First-principles data

According to r2SCAN, RhLaAsF (space group P4/nmm) has a bare intraband plasma frequency ħω_p of 1.88 eV, a minimum unscreened plasma energy over polarizations of 0.99 eV, a ħω of the lowest plasmon of 13.81 eV, a solar energy absorption of an opaque layer of 57 %, a luminous transmittance of a 10 nm thick film of 30 % and a width of the hyperbolic frequency range of 0.00 eV.
According to r2SCAN, Zr2RhAl3 (space group R-3m) has a bare intraband plasma frequency ħω_p of 3.59 eV, a minimum unscreened plasma energy over polarizations of 3.20 eV, a ħω of the lowest plasmon of 17.65 eV, a plasmonic figure of merit −ε′/ε″ at 633 nm of 0.32, a solar energy absorption of an opaque layer of 41 % and a luminous transmittance of a 10 nm thick film of 28 %.
At the r2SCAN level, RuFe4W (space group F-43m) shows a bare intraband plasma frequency ħω_p of 3.07 eV, a ħω of the lowest plasmon of 9.93 eV, a plasmonic figure of merit −ε′/ε″ at 633 nm of 0.07, a solar energy absorption of an opaque layer of 37 %, a luminous transmittance of a 10 nm thick film of 13 % and an avg. Im ε_inter for λ from 800 to 2500 nm of 51.
At the r2SCAN level, GaPdFeTi (space group F-43m) shows a bare intraband plasma frequency ħω_p of 3.08 eV, a ħω of the lowest plasmon of 14.69 eV, a solar energy absorption of an opaque layer of 45 %, a luminous transmittance of a 10 nm thick film of 20 % and an avg. Im ε_inter for λ from 800 to 2500 nm of 37.
At the r2SCAN level, CuSc4C2Sb (space group P-6m2) shows a bare intraband plasma frequency ħω_p of 4.03 eV, a minimum unscreened plasma energy over polarizations of 1.07 eV, a ħω of the lowest plasmon of 13.28 eV, a solar energy absorption of an opaque layer of 48 %, a luminous transmittance of a 10 nm thick film of 28 % and a width of the hyperbolic frequency range of 0.00 eV.
According to r2SCAN, Pt7La3B2 (space group R-3m) has a bare intraband plasma frequency ħω_p of 3.30 eV, a minimum unscreened plasma energy over polarizations of 2.88 eV, a ħω of the lowest plasmon of 12.61 eV, a plasmonic figure of merit −ε′/ε″ at 633 nm of 0.09, a solar energy absorption of an opaque layer of 44 % and a luminous transmittance of a 10 nm thick film of 25 %.
According to r2SCAN, Sc3Ni2Al (space group Fd-3m) has a bare intraband plasma frequency ħω_p of 1.85 eV, a ħω of the lowest plasmon of 14.67 eV, a plasmonic figure of merit −ε′/ε″ at 633 nm of 0.23, a solar energy absorption of an opaque layer of 41 %, a luminous transmittance of a 10 nm thick film of 24 % and an avg. Im ε_inter for λ from 800 to 2500 nm of 42.
According to r2SCAN, Rh2MnCr (space group P4/mmm) has a bare intraband plasma frequency ħω_p of 5.61 eV, a ħω of the lowest plasmon of 10.32 eV, a solar energy absorption of an opaque layer of 35 %, a luminous transmittance of a 10 nm thick film of 15 %, a width of the hyperbolic frequency range of 0.00 eV and an avg. Im ε_inter for λ from 800 to 2500 nm of 44.
According to r2SCAN, Rh2BaLiAs2 (space group P-3m1) has a bare intraband plasma frequency ħω_p of 4.46 eV, a minimum unscreened plasma energy over polarizations of 3.35 eV, a ħω of the lowest plasmon of 12.43 eV, a plasmonic figure of merit −ε′/ε″ at 633 nm of 0.03, a solar energy absorption of an opaque layer of 51 % and a luminous transmittance of a 10 nm thick film of 42 %.
At the r2SCAN level, Sr2CaZn2 (space group P4/mbm) shows a bare intraband plasma frequency ħω_p of 3.34 eV, a ħω of the lowest plasmon of 9.79 eV, a plasmonic figure of merit −ε′/ε″ at 633 nm of 1.7, a solar energy absorption of an opaque layer of 27 %, a luminous transmittance of a 10 nm thick film of 52 % and a width of the hyperbolic frequency range of 0.00 eV.
At the r2SCAN level, Sn7Rh2Sr3 (space group Cmmm) shows a bare intraband plasma frequency ħω_p of 3.80 eV, a minimum unscreened plasma energy over polarizations of 2.26 eV, a ħω of the lowest plasmon of 12.15 eV, a plasmonic figure of merit −ε′/ε″ at 633 nm of 0.28, a solar energy absorption of an opaque layer of 40 % and a luminous transmittance of a 10 nm thick film of 34 %.
According to r2SCAN, CuTbSb2 (space group P4/nmm) has a bare intraband plasma frequency ħω_p of 5.01 eV, a minimum unscreened plasma energy over polarizations of 2.18 eV, a ħω of the lowest plasmon of 15.29 eV, a solar energy absorption of an opaque layer of 45 %, a luminous transmittance of a 10 nm thick film of 26 % and a width of the hyperbolic frequency range of 0.00 eV.